DFT results

| formula | symmetry | system | method | remark | result |
|---|---|---|---|---|---|
| ordered Cd0.5Zn0.5S | P-4m2 | -2.4% biaxial strain parallel to (001) | PBE+D3(BJ) | - | energy difference ΔE with respect to the unstrained lattice 5.307 meV per atom; average in-plane stress (tensile positive) -1.617 GPa |
| ruthenium(IV) oxide (RuO2) | P42/mnm | -1% [001] uniaxial strain | GFN1-xTB (tight binding) | - | energy difference ΔE with respect to the unstrained lattice 0.971 meV per atom; σ_uniaxial (tensile > 0) -2.647 GPa |
| ordered ZnS0.5Te0.5 | P-4m2 | +3.6% biaxial strain parallel to (001) | PET-OMat-S (machine-learned potential) | - | energy difference ΔE with respect to the unstrained lattice 13.65 meV per atom; average in-plane stress (tensile positive) 2.331 GPa |
| ordered Ga0.75Al0.25P | Amm2 | (001) plane strained biaxially by +2%, remaining dimensions unchanged | GFN1-xTB (tight binding) | - | energy difference ΔE with respect to the unstrained lattice 8.215 meV per atom; average in-plane stress (tensile positive) 2.839 GPa |
| ordered Sc0.5Al0.5N | P4/mmm | +3.6% [110] uniaxial strain, lateral dimensions fixed | PET-MAD-S 1.6 (machine-learned potential) | - | energy difference ΔE with respect to the unstrained lattice 14.45 meV per atom; σ_uniaxial (tensile > 0) 11.91 GPa |
| B1 lithium chloride | - | (001) plane strained biaxially by +3.6%, remaining dimensions unchanged | PET-OMat-S (machine-learned potential) | - | energy difference ΔE with respect to the unstrained lattice 8.673 meV per atom; average in-plane stress (tensile positive) 2.029 GPa |
| GeSiC2 | R3m | +0.8% biaxial strain in the (0001) plane | PET-MAD-S 1.6 (machine-learned potential) | - | energy difference ΔE with respect to the unstrained lattice 2.020 meV per atom; average in-plane stress (tensile positive) 3.495 GPa |
| aluminum arsenide (AlAs) | - | +2% biaxial strain parallel to (111) | GFN1-xTB (tight binding) | - | energy difference ΔE with respect to the unstrained lattice 6.526 meV per atom; average in-plane stress (tensile positive) 2.357 GPa |
| perovskite cesium cadmium fluoride | - | (001) plane strained biaxially by +2%, remaining dimensions unchanged | PET-OMat-S (machine-learned potential) | - | energy difference ΔE with respect to the unstrained lattice 5.524 meV per atom; average in-plane stress (tensile positive) 2.188 GPa |
| Pb11Bi | Pmm2 | +1.6% uniaxial strain along [001] | DFT-PBEsol | doubtful: the k-mesh, or the interpolation on it, may be too coarse | energy difference ΔE with respect to the unstrained lattice 1.400 meV per atom; σ_uniaxial (tensile > 0) 0.926 GPa |
| TiSi3C4 | P-4m2 | +2% biaxial strain parallel to (001) | DFT (r2SCAN) | - | energy difference ΔE with respect to the unstrained lattice 9.688 meV per atom; average in-plane stress (tensile positive) 7.161 GPa |
| perovskite KTO | - | (001) plane strained biaxially by +1.5%, remaining dimensions unchanged | PET-MAD-S 1.6 (machine-learned potential) | - | energy difference ΔE with respect to the unstrained lattice 8.026 meV per atom; average in-plane stress (tensile positive) 6.534 GPa |
| Y2Ni2SiTe | R3m | -3% biaxial strain parallel to (0001) | DFT (LDA) | - | energy difference ΔE with respect to the unstrained lattice 17.61 meV per atom; average in-plane stress (tensile positive) -4.803 GPa |
| wurtzite AlN | P63mc | +2.4% uniaxial strain along [1-100], other dimensions held | MACE-MPA-0+D3(BJ) (machine-learned potential) | - | energy difference ΔE with respect to the unstrained lattice 6.775 meV per atom; σ_uniaxial (tensile > 0) 8.571 GPa |
| W2MoN3 | R3 | -0.8% biaxial strain in the (0001) plane | PET-MAD-S 1.6 (machine-learned potential) | - | energy difference ΔE with respect to the unstrained lattice 0.835 meV per atom; average in-plane stress (tensile positive) -1.346 GPa |
| MgZn2O3 | P3m1 | -3% biaxial strain parallel to (10-10) | rigid-ion Morse (force field) | - | energy difference ΔE with respect to the unstrained lattice 8.814 meV per atom; average in-plane stress (tensile positive) -3.866 GPa |
| rock-salt CaSe | Fm-3m | -3% biaxial strain in the (001) plane, other dimensions held | PET-MAD-S 1.6 (machine-learned potential) | - | energy difference ΔE with respect to the unstrained lattice 21.51 meV per atom; average in-plane stress (tensile positive) -4.737 GPa |
| SrZn2Sb2 | P-3m1 | +4.5% biaxial strain parallel to (0001) | PET-OMAD-S (machine-learned potential) | - | energy difference ΔE with respect to the unstrained lattice 25.07 meV per atom; average in-plane stress (tensile positive) 3.136 GPa |
| CuAg7O4 | R-3m | +2% biaxial strain parallel to (10-10) | DFT-PBE | - | energy difference ΔE with respect to the unstrained lattice 0.527 meV per atom; average in-plane stress (tensile positive) 0.283 GPa |
| beta-cristobalite silicon dioxide | I-42d | +1.5% biaxial strain parallel to (001) | BKS (force field) | doubtful | energy difference ΔE with respect to the unstrained lattice 3.247 meV per atom; average in-plane stress (tensile positive) 2.027 GPa |
| tetragonal PTO | - | -3% biaxial strain parallel to (001) | PET-OMat-S (machine-learned potential) | - | energy difference ΔE with respect to the unstrained lattice 14.11 meV per atom; average in-plane stress (tensile positive) -5.523 GPa |
| Hf2Ti2VN5 | R-3m | -3% [11-20] uniaxial strain | PET-OMAD-S (machine-learned potential) | - | energy difference ΔE with respect to the unstrained lattice 9.668 meV per atom; σ_uniaxial (tensile > 0) -10.35 GPa |
| alpha-LiFeO2-type lithium indium oxide | - | (001) plane strained biaxially by +2%, remaining dimensions unchanged | DFT-PBEsol | - | energy difference ΔE with respect to the unstrained lattice 7.756 meV per atom; average in-plane stress (tensile positive) 5.837 GPa |
| GaAlP2 | P3m1 | +1% biaxial strain in the (0001) plane | DFT (r2SCAN) | - | energy difference ΔE with respect to the unstrained lattice 2.598 meV per atom; average in-plane stress (tensile positive) 2.023 GPa |